DFT results

stannite SnHgCu₂S₄ by BEEF-vdW => minimum optical phonon frequency ω_min at the Γ point (imaginary modes negative) 42.02 cm^-1